DFT results

Cd(0001) coating on Ti-terminated 211 MAX-structured Ti2AlN(0001); r2SCAN+rVV10; W_sep 2.99 J m-2; work of adhesion (limited to the metal's work of cohesion) 0.92 J m-2; wetting angle 0 degrees; interfacial separation 2.41 Å